Simulation summary

r2SCAN+rVV10 run on MnIn4SnSe8 [R3m] finished: unsigned on-site spin magnetic moment (Mn, w/ SOC) = 4.31 μ_B, total ms (with SOC) = 4.79 μB per formula unit
WC run on CsTiSe2 [C2/c], -3% biaxial strain in the (100) plane finished: maximum atom-resolved spin moment = 1.037 μ_B